Zn5Te4Se (space group I-4) | r2SCAN+rVV10, with faces that a learned potential relaxed and DFT didn't | nanoparticle formation energy ΔE_f at a size of 5 nm, using slab models relaxed only with a machine-learned interatomic potential -0.483 eV atom⁻¹